{"compound": "Mn2Co2GaGe", "space_group": "Pmc21, no. 26", "method": "r2SCAN", "ΔE_hull [meV atom⁻¹]": 72, "cohesive energy of the solid [eV atom⁻¹]": 3.96, "Fermi-level density of states [per eV per atom]": 0.46, "band value of the electronic specific heat coefficient [mJ/(mol K²)]": 6.54, "density [g/cm3]": 8.07}
{"compound": "Ti3Pt3Al2", "space_group": "P63/mcm, no. 193", "method": "r2SCAN", "ΔE_hull [meV atom⁻¹]": 31, "cohesive energy of the solid [eV atom⁻¹]": 5.75, "Fermi-level density of states [per eV per atom]": 0.48, "band value of the electronic specific heat coefficient [mJ/(mol K²)]": 9.04, "density [g/cm3]": 10.29, "formation energy per atom including spin-orbit coupling [eV atom⁻¹]": -0.962}